PET-OMat-S (machine-learned potential) run on GeN8Si5 in #82 finished: energy of mixing ΔE_mix (reference states: Ge3N4 and Si3N4, both in space group I-43d) = 4.010 meV/atom